DFT results

Calculations on tetragonal ordered CdSe0.5S0.5 (P-4m2) with HSE yield a calculated energy band gap of 1.80 eV. Calculations on rhombohedral AlSc2YN4 (R3m) with HSE yield a calculated energy band gap of 1.19 eV. With HSE, we obtain for monoclinic BiCa2I (C2/c) a calculated energy band gap of 1.56 eV. With vdW-DF3-opt2, we obtain for monoclinic Hg2P2Se6 (C2/m) a calculated energy band gap of 0.00 eV. With WC, we obtain for W5Si3 (I4/mcm) a calculated energy band gap of 0.00 eV. When W5Si3 (I4/mcm) is measured, the band gap is 0 eV (a metal, no gap). With r2SCAN+D4, we obtain for a 2D sheet of black As (1-layer slab) a calculated energy band gap of 1.05 eV. Measurements on bulk As (black arsenic, Cmce) find a band gap of 0.3 eV (direct, bulk). Calculations on orthorhombic Ge3TiO8 (Cmmm) (cell parameters taken from Hf3TiO8) with AM05+U yield a calculated energy band gap of 0.00 eV. With HSE, we obtain for tetragonal Ag2Li7As3 (I-4m2) a calculated energy band gap of 1.12 eV.